HSE06 hybrid DFT gives monoclinic AgPbCl₃ [Cm] a computed electronic band gap of 3.9 eV.
HSE06 hybrid DFT predicts that LiAm3TaO6 [R-3c] has a computed electronic band gap of 1.4 eV.